Simulation summary

| crystal | space group | functional | color coordinate L* | redness (a*) | b* value | CIELAB chroma |
|---|---|---|---|---|---|---|
| tetragonal MgZrZn2 | #123 | r2SCAN | 75 | 0.00 | 9 | 9 |
| trigonal Ta3WCr8 | #156 | r2SCAN | 82 | 0.00 | -2 | 2 |
| orthorhombic YGaSi | #74 | r2SCAN | 80 | 0.00 | 6 | 6 |
| rhombohedral Zr2NiZn16 | #160 | r2SCAN | 76 | 3 | 0.00 | 3 |
| MgIn6Sn2 | P-3m1 | r2SCAN | 95 | 0.00 | 0.00 | 0.00 |
| Ta2VMo | P4/mmm | r2SCAN | 77 | 1 | 0.00 | 1 |
| hexagonal V4C3As | #194 | r2SCAN | 79 | 3 | 7 | 8 |
| tetragonal LaMg3In4 | #123 | r2SCAN | 88 | 1 | 2 | 3 |
| Ti4MoGa3 | I4/mmm | r2SCAN | 78 | 3 | 0.00 | 3 |
| DyIrGe | Pnma | r2SCAN | 71 | -2 | 1 | 2 |
| tetragonal YPd5Sn | #123 | r2SCAN | 81 | -1 | 4 | 4 |
| tetragonal LaAg6Si2 | #123 | r2SCAN | 80 | -3 | 3 | 4 |
| monoclinic Ti3Zn2Ga4 | #12 | r2SCAN | 72 | 1 | 1 | 2 |
| orthorhombic VW2Mo | #71 | r2SCAN | 80 | 1 | 0.00 | 1 |
| Ca2MgCu3As4 | P-4m2 | r2SCAN | 68 | -6 | -4 | 7 |
| orthorhombic PtCu3Zn4 | #51 | r2SCAN | 88 | 0.00 | 16 | 16 |
| monoclinic ZrPd8Sn2 | #12 | r2SCAN | 79 | -2 | 2 | 2 |
| LaMg2Cu2 | I4/mmm | r2SCAN | 86 | -4 | 14 | 15 |
| filled skutterudite CaFe4P12 | - | r2SCAN | 72 | -2 | -3 | 4 |
| ZnGaAl5 | P4/mmm | r2SCAN | 93 | 0.00 | -2 | 2 |
| Ca2AgGa3 | Cm | r2SCAN | 81 | -2 | -1 | 2 |
| tetragonal SrPdAl3 | #107 | r2SCAN | 84 | 1 | 14 | 14 |
| rhombohedral Ca2Ni6GeC | #166 | r2SCAN | 76 | 3 | 7 | 8 |
| orthorhombic La2Ir2Au | #71 | r2SCAN | 73 | 0.00 | -2 | 2 |